PBEsol+DMFT run on S2 Se2 Sn1 V1 in P-3m1, -2% biaxial strain in the (0001) plane finished: Sommerfeld coefficient γ = 21.162 mJ/(mol K²)
r2SCAN+rVV10 run on As1 La4 P2 in Cmcm finished: energy above hull (E_hull) = 31 meV atom⁻¹, cohesive energy Ec = 5.41 eV per atom, electronic DOS g(EF) = 0.50 per eV per atom, bare Sommerfeld coefficient = 8.26 mJ/(mol K²), crystal density = 5.60 g/cm³
r2SCAN meta-GGA run on ScCoSb in P-62m finished: energy above hull (E_hull) = 149 meV atom⁻¹, cohesive energy Ec = 4.36 eV per atom, electronic DOS g(EF) = 0.18 per eV per atom, bare Sommerfeld coefficient = 1.26 mJ/(mol K²), crystal density = 6.97 g/cm³, formation energy per atom including spin-orbit coupling = -0.596 eV per atom
r2SCAN meta-GGA run on Cu1 Ga1 Rh1 Se4 in P4122 finished: energy above hull (E_hull) = 68 meV atom⁻¹, cohesive energy Ec = 3.67 eV per atom, electronic DOS g(EF) = 0.79 per eV per atom, bare Sommerfeld coefficient = 13.02 mJ/(mol K²), crystal density = 6.47 g/cm³
PBEsol+DMFT run on Ga1 Ge1 Sc2 Ti2 in P4/nmm, 2 + 2 superlattice finished: Sommerfeld coefficient γ = 17.022 mJ/(mol K²)
r2SCAN+rVV10 run on Bi7 Sm3 in Immm (remark: 4f levels left out) finished: energy above hull (E_hull) = 24 meV atom⁻¹, electronic DOS g(EF) = 0.54 per eV per atom, bare Sommerfeld coefficient = 12.8 mJ/(mol K²), crystal density = 10.25 g/cm³, formation energy per atom including spin-orbit coupling = -0.690 eV per atom
PET-OMAD-S (machine-learned potential) run on ordered Ge0.2Si0.8C in I-4m2 finished: lowest optical-branch frequency at the BZ center (negative for an imaginary mode) = 177.4 cm-1, linear CTE α_avg (300 K) = 2.479 ×10⁻⁶ K⁻¹, macroscopic Grüneisen parameter at 300 K = 0.682, heat capacity at 300 K under constant pressure = 28.82 J/(mol K), entropy S at T = 298.15 K = 21.00 J/(mol K)
r2SCAN+rVV10 run on Au2 O7 Se2 in Pba2 finished: S_vib at 50 K = 32 J/(mol K), S_vib at 100 K = 81 J/(mol K), S_vib at 200 K = 172 J/(mol K), S_vib at 298 K = 245 J/(mol K), S_vib at 600 K = 407 J/(mol K), S_vib at 1000 K = 540 J/(mol K)
r2SCAN, quasi-harmonic to first order, at constant pressure, with the electrons' part, if any run on B1 Be1 Ga1 O4 in R3 finished: r2SCAN isobaric heat capacity at 300 K = 100.1 J/(mol K)
PBEsol+DMFT run on ordered Zr0.5Ti0.5NiGe2 in P4mm finished: Sommerfeld coefficient γ = 6.660 mJ/(mol K²)
r2SCAN meta-GGA run on Ga2 Nb1 V5 in Pbam finished: energy above hull (E_hull) = 87 meV atom⁻¹, cohesive energy Ec = 4.63 eV per atom, electronic DOS g(EF) = 0.77 per eV per atom, bare Sommerfeld coefficient = 14.64 mJ/(mol K²), crystal density = 7.18 g/cm³
PET-MAD, harmonic, on a structure that the potential relaxed and DFT didn't run on HfNbSi2 in P21/c finished: upper-to-lower edge frequency ratio of the lowest phonon band gap (machine-learning potential, 1 if no gap) = 1, zero-point energy from a machine-learned potential = 43.3 meV atom⁻¹, MLIP vibrational entropy S_vib at 298 K = 106.4 J/(mol K)
DFT (PBEsol) run on Cu3 In1 O6 Rh2 in C2/m finished: linear CTE α_avg (300 K) = 3.821 ×10⁻⁶ K⁻¹, macroscopic Grüneisen parameter at 300 K = 0.673, heat capacity at 300 K under constant pressure = 230.5 J/(mol K), entropy S at T = 298.15 K = 256.8 J/(mol K)
r2SCAN meta-GGA run on Pd3Be in Cmcm finished: energy above hull (E_hull) = 5 meV atom⁻¹, cohesive energy Ec = 4.41 eV per atom, electronic DOS g(EF) = 0.30 per eV per atom, bare Sommerfeld coefficient = 2.88 mJ/(mol K²), crystal density = 10.43 g/cm³
PBEsol+DMFT run on ordered Hf0.5Ti0.5Te2 in P2/m finished: Sommerfeld coefficient γ = 2.715 mJ/(mol K²)
r2SCAN meta-GGA run on Ga1 Ge1 Nb1 in Cmcm finished: energy above hull (E_hull) = 13 meV atom⁻¹, cohesive energy Ec = 4.74 eV per atom, electronic DOS g(EF) = 0.24 per eV per atom, bare Sommerfeld coefficient = 1.71 mJ/(mol K²), crystal density = 8.00 g/cm³
PBEsol+DMFT run on Rh1 Sn2 in Fm-3m finished: Sommerfeld coefficient γ = 2.724 mJ/(mol K²)
PET-OMAD-S (machine-learned potential) run on MgO2 in Pa-3 finished: lowest optical-branch frequency at the BZ center (negative for an imaginary mode) = 217.6 cm-1, linear CTE α_avg (300 K) = 8.711 ×10⁻⁶ K⁻¹, macroscopic Grüneisen parameter at 300 K = 1.089, heat capacity at 300 K under constant pressure = 54.72 J/(mol K), entropy S at T = 298.15 K = 43.35 J/(mol K)
r2SCAN+rVV10 run on As3 Bi1 Ga4 in Amm2 finished: energy above hull (E_hull) = 61 meV atom⁻¹, cohesive energy Ec = 3.25 eV per atom, electronic DOS g(EF) = 0.01 per eV per atom, bare Sommerfeld coefficient = 0.16 mJ/(mol K²), crystal density = 6.01 g/cm³, formation energy per atom including spin-orbit coupling = -0.262 eV per atom
r2SCAN meta-GGA run on Au1 Sr3 Zn1 in Pmmn finished: energy above hull (E_hull) = 57 meV atom⁻¹, cohesive energy Ec = 2.43 eV per atom, electronic DOS g(EF) = 0.75 per eV per atom, bare Sommerfeld coefficient = 8.80 mJ/(mol K²), crystal density = 4.81 g/cm³, formation energy per atom including spin-orbit coupling = -0.382 eV per atom
r2SCAN meta-GGA run on C1 La2 Pb2 Y2 in I4/mmm finished: energy above hull (E_hull) = 0.0 meV atom⁻¹, cohesive energy Ec = 5.02 eV per atom, electronic DOS g(EF) = 0.06 per eV per atom, bare Sommerfeld coefficient = 0.98 mJ/(mol K²), crystal density = 7.23 g/cm³, formation energy per atom including spin-orbit coupling = -0.844 eV per atom
PBEsol+DMFT run on titanium(II) oxide (TiO) in P-62m finished: Sommerfeld coefficient γ = 0.526 mJ/(mol K²)
PBEsol+DMFT run on Ti4InN2S in P-6m2 finished: Sommerfeld coefficient γ = 11.560 mJ/(mol K²)
PET-MAD, harmonic, on a structure that the potential relaxed and DFT didn't run on As1 Au2 P1 Zr1 in Pmmn finished: upper-to-lower edge frequency ratio of the lowest phonon band gap (machine-learning potential, 1 if no gap) = 1.04, zero-point energy from a machine-learned potential = 27.6 meV atom⁻¹, MLIP vibrational entropy S_vib at 298 K = 191.5 J/(mol K)